Fe₃Ru₃Al₄Si₆ (P-4n2) by DFT (r2SCAN) -> formation energy -0.47 eV/atom
EuZn₁₃ (Fm-3c) by DFT (r2SCAN) -> real dielectric function ε1(633 nm) -5.0, imaginary part of the relative permittivity at 633 nm 42
HfTa₃B₄ (Pmm2) by DFT (r2SCAN) -> average interband dielectric loss factor ε″ over the 800–2500 nm band 27
WN(10-10)/NbO₂(100) junction by r2SCAN+rVV10 (remark: this method failed a lab check: work of separation) -> W_sep 1.29 J/m2
YRu6P4 (P-6m2) by LAK -> formation energy -0.80 eV/atom
MnIn₂SbO₈ (Cmmm) by r2SCAN+U -> maximum ρλ over the transport axes 328 ×10⁻¹⁶ Ω m², charge-current spin polarization Pj 97 %
Li₂PbNpBr₈ (P-1) by r2SCAN+rVV10 -> magnetization 0.093 T
CrSnVO₆ (P4₂nm), T = 600 K by r2SCAN+U -> third- to second-order force ratio F3/F2 in percent at classical thermal displacements 19, percentage share of four-phonon interactions in the scattering of heat-conducting phonons 12, off-diagonal contribution to lattice thermal conductivity in percent 24
amorphous Si84Ca16 oxynitride with 18% N by r2SCAN+rVV10 (remark: a learned potential made the glass; this method failed its lab check; its conductivities tend to be low) -> κAF(600 K) 1.10 W/mK
Ba2CuMgMn2F14 (P-1) by r2SCAN+U -> net magnetic moment μ 0.35 μB per atom
Hf3Mn2Ga (P4/mmm) by DFT (r2SCAN) -> maximum ρλ over the transport axes 45.0 ×10⁻¹⁶ Ω m²
AlNb₃(PO₄)₆ (R3) by DFT (r2SCAN) -> electron density-of-states effective mass 6.8 m₀, conduction band effective density of states Nc at 300 K 4.5e+20 cm⁻³, energy separation to the next conduction band 0.00 eV, hole effective mass 8.6 m₀, density of states effective mass of holes 6.5 m₀, Nv at 300 K 4.2e+20 cm⁻³
Pd₇In (I4/mmm), under 2.5 GPa by DFT-PBEsol -> electronic DOS in a window of about ±0.2 eV centered on the Fermi energy 1.256 states/eV per atom
RbNdSe2 (R-3m), at 300 K by r2SCAN+rVV10 -> κ_lat 3.2 W/mK, κL (isotopically pure) 3.3 W/mK, κL at 100 nm grain size 2.5 W/mK, phonon thermal diffusivity 2.6 mm²/s, ρc_v 1.25 MJ/(m³ K), heat-capacity-weighted mean anharmonic linewidth relative to frequency (%) 1.2
GaAl₂As₃ (Cc), As vacancy (V(As)), 4a site at (0.37, 0.42, 0.12) by DD-RSH-CAM (remark: further charges may be stable) -> (-2/-3) charge transition level above the VBM 2.07 eV, (-2/-3) charge transition level below the CBM 0.09 eV
B₂NSb (I-42d) by LAK (remark: doubtful: it includes the strain energy of another functional's geometry) -> formation energy 0.51 eV/atom
MgMoBr₆ (R-3) by PBEsol+DMFT -> long-time d-shell moment in the paramagnet (maximum over sites) 1.873 μB, instantaneous d-shell moment (maximum over sites) 2.372 μB, effective mass enhancement 2.894
CaCu₂Se₂ (P-3m1) by DFT-PBEsol -> formation energy -0.84 eV/atom
BaP₂TeO₈ (C2/m) by DFT (r2SCAN) -> ratio of bulk modulus to shear modulus 1.87, longitudinal sound velocity vL 4.77 km s⁻¹, transverse wave speed cT 2.66 km s⁻¹, average sound velocity 2.96 km s⁻¹, TD 358 K, minimum lattice thermal conductivity 0.92 W/mK
ilmenite FeTiO3 (R-3) by DFT-PBE -> formation energy -2.20 eV/atom [observed: formation enthalpy = -1239 kJ/mol (ilmenite, 298 K)]
Ga₃B₂SbN₃As₃ (P31m) by DFT-PBEsol -> formation energy 0.01 eV/atom
Y2PdAg (P4/mmm) by DFT (r2SCAN) -> imaginary part of the dielectric constant due to interband transitions at 3 eV 4.7, imaginary part of the dielectric constant due to interband transitions at 5 eV 8.4
CsHg₃F₉ (P6/mmm) by DFT (r2SCAN) -> maximum ρλ over the transport axes 34.3 ×10⁻¹⁶ Ω m²
C₇H₄BrN₃O₂ (P2₁/c) by r2SCAN+rVV10 -> mean Bader effective charge QB of C 0.29 e, mean Bader effective charge QB of H 0.32 e, mean Bader effective charge QB of O -0.51 e, mean Bader effective charge QB of N -0.76 e, mean Bader effective charge QB of Br -0.01 e